First-principles data

1. orthorhombic Ni3PtCo2 (#38), (010)-oriented surface, 7.7 Å film: DFT-HSE06 (remark: doubtful: the run may have ended in a false, metastable or unconverged electronic or spin state) density of states within about 0.2 eV of the Fermi level 0.225 states/eV per atom, spin polarisation near the Fermi level 1.82 %, largest spin moment on one atom 2.233 μB
2. tetragonal VBaSi2O7 (#87): r2SCAN+U (remark: has imaginary modes) most imaginary phonon frequency -31 cm-1, highest phonon frequency 1172 cm-1, highest longitudinal phonon frequency at gamma 1172 cm-1
3. tetragonal ReV7 (#139): DFT-HSE06 density of states within about 0.2 eV of the Fermi level 0.996 states/eV per atom
4. tetragonal GaZn3Ag4Ba2 (#115), neutral V(Ag) defect (site 2 of 3), 30-atom cell: vdW-DF2 density of states within about 0.4 eV of the Fermi level 0.542 states/eV per atom